At the DFT (PBEsol) level, Pb3O4 (space group Pbam) (+4.5% uniaxial strain along [010], other dimensions held) shows a lowest optical phonon at the zone centre (negative if imaginary) of 28.09 cm⁻¹, a mean electronic relative permittivity of 6.672 and a long-wavelength refractive index (mean over directions) of 2.583. In the lab, unstrained Pb3O4 (minium, P42/mbc) shows a refractive index of 2.4 (at 589 nm).

At the DFT (PBEsol) level, rhombohedral LiScAlBiO<sub>6</sub> (space group #146) (+3% [1-100] uniaxial strain, lateral dimensions fixed) shows a lowest optical phonon at the zone centre (negative if imaginary) of 161.6 cm⁻¹.

According to DFT (r2SCAN), monoclinic SrSiNb<sub>2</sub>O<sub>8</sub> (space group #12) has a lowest optical phonon at the zone centre (negative if imaginary) of 60.66 cm⁻¹.

According to DFT (r2SCAN), orthorhombic CoRh (space group #38) (in the FeCo lattice) (remark: doubtful: it relaxed to a cell whose proportions differ from the given one's by over 8%) has a lowest optical phonon at the zone centre (negative if imaginary) of 152.9 cm⁻¹.

According to MACE-MPA-0 (machine-learned potential), orthorhombic Cd<sub>2</sub>SnO<sub>4</sub> (space group #55) has a lowest optical phonon at the zone centre (negative if imaginary) of 69.14 cm⁻¹.

According to DFT (PBEsol), hexagonal SrCu<sub>3</sub>Zn<sub>2</sub> (space group #191) has a lowest optical phonon at the zone centre (negative if imaginary) of 45.87 cm⁻¹, a resistivity from phonons at 300 K (in the basal plane) of 11.59 μΩ cm, a resistivity from phonons at 300 K (along c) of 5.446 μΩ cm, an electron-phonon coupling constant λ of 0.308 and an electrons' mean free path at 300 K of 12.93 nm.

According to DFT (r2SCAN), Ca3Al2As4 (space group C2/c) (-2.4% biaxial strain in the (010) plane) has a lowest optical phonon at the zone centre (negative if imaginary) of 84.43 cm⁻¹.

At the DFT (PBEsol) level, Sr2AgP (space group R-3m) shows a lowest optical phonon at the zone centre (negative if imaginary) of 66.38 cm⁻¹, a mean lattice thermal conductivity at 300 K of 0.812 W/(m K), a lattice thermal conductivity across the c axis at 300 K of 0.872 W/(m K), a lattice thermal conductivity along the c axis at 300 K of 0.693 W/(m K) and a mean lattice thermal conductivity at 300 K with a single isotope of each element of 0.813 W/(m K).

At the PET-MAD-S 1.6+D3(BJ) (machine-learned potential) level, monoclinic SnTeS<sub>4</sub> (space group #10) shows a lowest optical phonon at the zone centre (negative if imaginary) of 73.81 cm⁻¹.

According to PET-OMAD-S (machine-learned potential), rhombohedral MgHgO<sub>2</sub> (space group #166) has a lowest optical phonon at the zone centre (negative if imaginary) of 121.2 cm⁻¹.

At the DFT-LDA level, Ba2SCl2 (space group P-3m1) shows a lowest optical phonon at the zone centre (negative if imaginary) of 67.40 cm⁻¹.

At the DFT (r2SCAN) level, AgCuHgSnS4 (space group I-4) (+0.5% biaxial strain in the (100) plane) shows a lowest optical phonon at the zone centre (negative if imaginary) of 32.27 cm⁻¹.

According to hybrid DFT (HSE06), orthorhombic ScSi<sub>2</sub> (space group #63) has a lowest optical phonon at the zone centre (negative if imaginary) of 160.9 cm⁻¹.

According to GFN1-xTB (tight binding), InAlP2 (space group P3m1) has a lowest optical phonon at the zone centre (negative if imaginary) of 53.99 cm⁻¹.

According to DFT (PBEsol), orthorhombic ScTiW (space group #74) has a lowest optical phonon at the zone centre (negative if imaginary) of 43.78 cm⁻¹.

At the r2SCAN+D3(BJ) level, trigonal LaPtI (space group #164) shows a lowest optical phonon at the zone centre (negative if imaginary) of 43.67 cm⁻¹.